{"compound": "Sn₈IrSr₂", "space_group": "P4/mmm", "method": "r²SCAN", "G [GPa]": 31.2, "modulus of elasticity in tension [GPa]": 79.4, "Poisson's ratio ν": 0.27, "mass density [g/cc]": 7.55, "B [GPa]": 57.8, "universal anisotropy index (5G_V/GR + KV/KR − 6)": 0.07}
{"compound": "LuRbP₂O₇", "space_group": "P2₁/c", "method": "r²SCAN", "G [GPa]": 28.0, "modulus of elasticity in tension [GPa]": 67.8, "Poisson's ratio ν": 0.21, "mass density [g/cc]": 4.17, "B [GPa]": 37.3, "universal anisotropy index (5G_V/GR + KV/KR − 6)": 1.4}
{"compound": "ZnIr₃Sr₂Si₄", "space_group": "P4̄m2", "method": "r²SCAN", "G [GPa]": 41.4, "modulus of elasticity in tension [GPa]": 112, "Poisson's ratio ν": 0.36, "mass density [g/cc]": 8.63, "B [GPa]": 130, "universal anisotropy index (5G_V/GR + KV/KR − 6)": 0.80}
{"compound": "Mg₅BaSi₃", "space_group": "Cmcm", "method": "r²SCAN", "G [GPa]": 34.8, "modulus of elasticity in tension [GPa]": 84.8, "Poisson's ratio ν": 0.22, "mass density [g/cc]": 2.73, "B [GPa]": 50.0, "universal anisotropy index (5G_V/GR + KV/KR − 6)": 0.83}
{"compound": "ordered RhGe₀.₇₅Si₀.₂₅", "space_group": "Pm", "method": "r²SCAN", "G [GPa]": 70.0, "modulus of elasticity in tension [GPa]": 185, "Poisson's ratio ν": 0.33, "mass density [g/cc]": 9.27, "B [GPa]": 165, "universal anisotropy index (5G_V/GR + KV/KR − 6)": 2.0}
{"compound": "W₅Ta", "space_group": "Cmmm", "method": "r²SCAN", "G [GPa]": 142, "modulus of elasticity in tension [GPa]": 367}
{"compound": "Sc₂SbSe", "space_group": "R3̄m", "method": "r²SCAN", "G [GPa]": 47.4, "modulus of elasticity in tension [GPa]": 118, "Poisson's ratio ν": 0.24, "mass density [g/cc]": 5.28, "B [GPa]": 76.4, "universal anisotropy index (5G_V/GR + KV/KR − 6)": 0.77}
{"compound": "RhRuScSi", "space_group": "F4̄3m", "method": "r²SCAN", "G [GPa]": 109, "modulus of elasticity in tension [GPa]": 279, "Poisson's ratio ν": 0.28, "mass density [g/cc]": 8.19, "B [GPa]": 213, "universal anisotropy index (5G_V/GR + KV/KR − 6)": 0.16}
{"compound": "TiMgTeO₆", "space_group": "P3̄1c", "method": "r²SCAN", "G [GPa]": 67.8, "modulus of elasticity in tension [GPa]": 173, "Poisson's ratio ν": 0.28, "mass density [g/cc]": 4.88, "B [GPa]": 121, "universal anisotropy index (5G_V/GR + KV/KR − 6)": 0.49}
{"compound": "Ba(OH)Br", "space_group": "Pnma", "method": "r²SCAN", "G [GPa]": 11, "modulus of elasticity in tension [GPa]": 29}
{"compound": "Sc2MgFe", "space_group": "I4/mmm", "method": "r²SCAN", "G [GPa]": 28, "modulus of elasticity in tension [GPa]": 72}
{"compound": "PtIrRhMn", "space_group": "Pmmm", "method": "r²SCAN", "G [GPa]": 133, "modulus of elasticity in tension [GPa]": 337, "Poisson's ratio ν": 0.27, "mass density [g/cc]": 16, "B [GPa]": 245, "universal anisotropy index (5G_V/GR + KV/KR − 6)": 0.49}
{"compound": "RuNiMgGe", "space_group": "F4̄3m", "method": "r²SCAN", "G [GPa]": 63.6, "modulus of elasticity in tension [GPa]": 170, "Poisson's ratio ν": 0.33, "mass density [g/cc]": 8.11, "B [GPa]": 171, "universal anisotropy index (5G_V/GR + KV/KR − 6)": 0.60}
{"compound": "Al₆Mg₅O₁₄", "space_group": "P1̄", "method": "r²SCAN", "G [GPa]": 103, "modulus of elasticity in tension [GPa]": 261}
{"compound": "Cr₂Li₂O₇", "space_group": "C2/c", "method": "r²SCAN", "G [GPa]": 21, "modulus of elasticity in tension [GPa]": 52}
{"compound": "Ba₂Sr₃B₃O₉Cl", "space_group": "C222₁", "method": "r²SCAN", "G [GPa]": 29, "modulus of elasticity in tension [GPa]": 78}
{"compound": "GaZn₁₆Sc₂", "space_group": "R3m", "method": "r²SCAN", "G [GPa]": 60.1, "modulus of elasticity in tension [GPa]": 149, "Poisson's ratio ν": 0.24, "mass density [g/cc]": 7.03, "B [GPa]": 97.0, "universal anisotropy index (5G_V/GR + KV/KR − 6)": 0.03}
{"compound": "GaRh₆Nb₅", "space_group": "Immm", "method": "r²SCAN", "G [GPa]": 89.5, "modulus of elasticity in tension [GPa]": 238, "Poisson's ratio ν": 0.33, "mass density [g/cc]": 10.4, "B [GPa]": 232, "universal anisotropy index (5G_V/GR + KV/KR − 6)": 0.49}
{"compound": "NiGe", "space_group": "C2/m", "method": "r²SCAN", "G [GPa]": 67.2, "modulus of elasticity in tension [GPa]": 176, "Poisson's ratio ν": 0.31, "mass density [g/cc]": 8.22, "B [GPa]": 147, "universal anisotropy index (5G_V/GR + KV/KR − 6)": 0.52}
{"compound": "InRhO₄H₂", "space_group": "Pm", "method": "r2SCAN+rVV10", "G [GPa]": 78, "modulus of elasticity in tension [GPa]": 204}
{"compound": "Fe2Co", "space_group": "P-3m1", "method": "r²SCAN", "G [GPa]": 104, "modulus of elasticity in tension [GPa]": 265}
{"compound": "In₂IrLi", "space_group": "Fm3̄m", "method": "r²SCAN", "G [GPa]": 42.5, "modulus of elasticity in tension [GPa]": 114, "Poisson's ratio ν": 0.34, "mass density [g/cc]": 10.5, "B [GPa]": 118, "universal anisotropy index (5G_V/GR + KV/KR − 6)": 3.1}
{"compound": "Y₁₀Ge₃Bi₃", "space_group": "P6̄2m", "method": "r²SCAN", "G [GPa]": 43, "modulus of elasticity in tension [GPa]": 106}
{"compound": "Al₅CrZr", "space_group": "P4/mmm", "method": "r²SCAN", "G [GPa]": 66.1, "modulus of elasticity in tension [GPa]": 162, "Poisson's ratio ν": 0.23, "mass density [g/cc]": 3.84, "B [GPa]": 98.1, "universal anisotropy index (5G_V/GR + KV/KR − 6)": 0.47}